Simulation summary

## yttrium copper sulfide YCuS₂ (space group P3m1, #156)
LDA results
min. optical phonon freq. at Γ (imag. as negative): 101.2 cm-1
mean high-frequency relative permittivity: 9.379
mean long-wavelength refractive index: 3.063

## Ga₂AlP₂Sb (space group I-4m2, #119)
PBEsol results
min. optical phonon freq. at Γ (imag. as negative): 65.39 cm-1
lattice thermal conductivity at 300 K, averaged over x, y and z: 18.44 W/(m K)
κph(300 K) perpendicular to the c axis: 21.18 W/(m K)
average κL at 300 K (isotopically pure): 18.75 W/(m K)

## Li3In (space group Fm-3m), at 3 GPa
AM05 results
min. optical phonon freq. at Γ (imag. as negative): 241.8 cm-1

## ordered AlP₀.₂Sb₀.₈ (space group I-4, #82)
PBEsol results
min. optical phonon freq. at Γ (imag. as negative): 80.05 cm-1
mean high-frequency relative permittivity: 11.41
lattice thermal conductivity at 300 K, averaged over x, y and z: 23.74 W/(m K)
κph(300 K) perpendicular to the c axis: 23.64 W/(m K)
lattice thermal conductivity κL along c at 300 K: 23.95 W/(m K)
average κL at 300 K (isotopically pure): 24.07 W/(m K)

## double perovskite Ba₂ScSbO₆
r²SCAN results
min. optical phonon freq. at Γ (imag. as negative): 120.5 cm-1
lattice thermal conductivity at 300 K, averaged over x, y and z: 8.742 W/(m K)
average κL at 300 K (isotopically pure): 8.790 W/(m K)

## barium gold antimonide Ba₂AuSb (space group Fm-3m, #225)
PBEsol results
min. optical phonon freq. at Γ (imag. as negative): 39.38 cm-1

## C7H13Cl2N (space group P212121), at 1 GPa
HSE06+D3(BJ) results
remark: doubtful: the cell isn't fully relaxed
min. optical phonon freq. at Γ (imag. as negative): 34.11 cm-1

## TaRuCo (space group P63/mmc), +3% uniaxial strain along [0001]
r²SCAN results
min. optical phonon freq. at Γ (imag. as negative): 92.93 cm-1

## ordered Ga₂Te₁.₅Se₁.₅ (space group P1, #1), P = 6 GPa
PBEsol results
min. optical phonon freq. at Γ (imag. as negative): 40.21 cm-1

## Pd-Au-In compound Pd₄AuIn (space group C2/m, #12), P = 3 GPa
PBEsol results
min. optical phonon freq. at Γ (imag. as negative): 102.6 cm-1

## CsScTe2 (space group Ama2)
PET-OMAD-S (machine-learned potential) results
min. optical phonon freq. at Γ (imag. as negative): 20.30 cm-1

## strontium gallium tin silicide Sr₃Ga₂SnSi (space group Imm2, #44), [001]–[100] shear strain: +0.75%
PET-OMAD-S (machine-learned potential) results
min. optical phonon freq. at Γ (imag. as negative): 46.77 cm-1

## copper germanide Cu₂Ge₃ (space group P6₃/mmc, #194)
HSE06 results
min. optical phonon freq. at Γ (imag. as negative): 47.19 cm-1

## Ca2PtSe (space group P4/mmm)
PET-MAD-S 1.6 (machine-learned potential) results
min. optical phonon freq. at Γ (imag. as negative): 37.36 cm-1
lattice thermal conductivity at 300 K, averaged over x, y and z: 5.378 W/(m K)
κph(300 K) perpendicular to the c axis: 5.905 W/(m K)
lattice thermal conductivity κL along c at 300 K: 4.325 W/(m K)
average κL at 300 K (isotopically pure): 5.498 W/(m K)

## Ni-Au-Cd compound Ni₂AuCd (space group P4/mmm, #123)
BEEF-vdW results
min. optical phonon freq. at Γ (imag. as negative): 75.01 cm-1

## CaYSeS (space group R3m)
HSE06 results
min. optical phonon freq. at Γ (imag. as negative): 155.4 cm-1

## tin monoselenide (SnSe), free-standing 2D crystal, strained +6% along both in-plane axes
r²SCAN results
remark: doubtful: it relaxed to a cell whose proportions differ from the given one's by over 8%
min. optical phonon freq. at Γ (imag. as negative): 54.71 cm-1

## chalcopyrite beryllium silicon nitride (space group I-42d, #122)
PET-MAD-S 1.6 (machine-learned potential) results
min. optical phonon freq. at Γ (imag. as negative): 462.8 cm-1

## theta-tantalum nitride (space group P-6m2, #187), -1.5% isotropic strain within the (10-10) plane
PET-MAD-S 1.6 (machine-learned potential) results
min. optical phonon freq. at Γ (imag. as negative): 511.9 cm-1

## Cd6STe5 (space group C2/m)
MACE-MPA-0 (machine-learned potential) results
min. optical phonon freq. at Γ (imag. as negative): -43.11 cm-1

## orthorhombic germanium monosulfide, uniaxial strain ε = +1.6% along [001]
r2SCAN+rVV10 results
min. optical phonon freq. at Γ (imag. as negative): 42.30 cm-1

## LaNiGa (space group P-6m2)
MACE-MPA-0 (machine-learned potential) results
min. optical phonon freq. at Γ (imag. as negative): 100.8 cm-1

## PtSn2S5Se (space group P3m1)
MACE-MPA-0+D3(BJ) (machine-learned potential) results
min. optical phonon freq. at Γ (imag. as negative): 21.35 cm-1

## HfPdNiGa (space group F-43m)
PBEsol results
min. optical phonon freq. at Γ (imag. as negative): 94.48 cm-1

## Hf2GaAl3 (space group R-3m)
PBEsol results
min. optical phonon freq. at Γ (imag. as negative): 103.8 cm-1

## potassium beryllium nitride KBeN (space group Cmce, #64)
PBEsol results
min. optical phonon freq. at Γ (imag. as negative): 80.99 cm-1
mean high-frequency relative permittivity: 4.503
lattice thermal conductivity at 300 K, averaged over x, y and z: 7.930 W/(m K)
average κL at 300 K (isotopically pure): 7.985 W/(m K)
mean long-wavelength refractive index: 2.122

## Ca-Pd-Au compound Ca₂PdAu (space group Amm2, #38)
PET-OMAD-S (machine-learned potential) results
min. optical phonon freq. at Γ (imag. as negative): 76.20 cm-1

## magnesium zirconium nitride MgZr₃N (space group Pmmm, #47), uniaxial strain ε = -2.4% along [100]
PET-OMAD-S (machine-learned potential) results
min. optical phonon freq. at Γ (imag. as negative): 133.7 cm-1

## Y-Pd-Al compound YPd₃Al₂ (space group P6/mmm, #191)
PBEsol results
min. optical phonon freq. at Γ (imag. as negative): -44.91 cm-1

## CoCuAl (space group I4mm)
PET-OMat-S (machine-learned potential) results
min. optical phonon freq. at Γ (imag. as negative): 196.8 cm-1

## TiPtS₂Se₂ (space group P3m1, #156), uniaxial strain ε = -3% along [1-100]
optB88-vdW results
min. optical phonon freq. at Γ (imag. as negative): 30.30 cm-1

## Pb₅HgSe₃Te₃ (space group P3m1, #156)
GFN1-xTB (tight binding) results
min. optical phonon freq. at Γ (imag. as negative): 36.42 cm-1